Simulation summary

Compound	Space group	System	Functional	Remark	Lowest optical phonon at the zone centre (negative if imaginary) [cm⁻¹]
Sn5S2Te3	Cm	-2% biaxial strain in the (001) plane	DFT-PBEsol	doubtful: differences from other cells or methods may come from unequal k-meshes, smearings or other settings	36.15
Ag2O3	Fdd2	+1.5% uniaxial strain along [001]	DFT-HSE06	-	116.3
CoIrRuTa	Pmmm, no. 47	-	SevenNet-l3i5 (machine-learned potential)	-	84.75
Ir4P4Te3S	R3, no. 146	+3% biaxial strain parallel to (0001)	DFT-HSE06	-	97.00